NaAu$_{4}$F$_{5}$ (space group I4/m, no. 87)
functional: HSE06 hybrid DFT
theoretical E$_{g}$: 0.33 eV

Li$_{4}$DyHo$_{3}$S$_{8}$ (space group R-3m, no. 166)
functional: HSE06 hybrid DFT
remark: 4f levels left out
theoretical E$_{g}$: 2.87 eV

paraelectric strontium bismuth tantalum oxide (space group I4/mmm, no. 139)
functional: r2SCAN+rVV10
theoretical E$_{g}$: 2.70 eV
lab value: SrBi2Ta2O9 (Cmc21): band gap 3.94 eV (photoconductivity)

Tl3NaS2 (space group P-4m2)
functional: DFT (PBEsol)
theoretical E$_{g}$: 0.00 eV

KPbBrF2 (space group Cmcm)
functional: HSE06 hybrid DFT
theoretical E$_{g}$: 5.19 eV

zinc borate phosphate (space group P-6, no. 174)
functional: HSE06 hybrid DFT
theoretical E$_{g}$: 5.18 eV

MgSO$_{4}$·H$_{2}$O (space group C2/c, no. 15)
functional: GW (G₀W₀@r2SCAN)
theoretical E$_{g}$: 9.62 eV

Ga3Al2P5 (space group Imm2), on the lattice of Ga3Al2As5
functional: HSE06 hybrid DFT
theoretical E$_{g}$: 2.28 eV